Calculations on MgNi3F8 (space group R-3m) (at 300 K) with r²SCAN+U+rVV10 yield a median group speed of heat-carrying modes in the direction of best heat conduction of 2.7 km/s and a median relaxation time of heat-carrying phonons along the highest-κ direction of 6.7 ps.

Calculations on Hf2CuLaN4 (space group Cmcm) (calculated at 300 K) with r2SCAN yield a median group speed of heat-carrying modes in the direction of best heat conduction of 2.0 km/s and a median relaxation time of heat-carrying phonons along the highest-κ direction of 4.7 ps.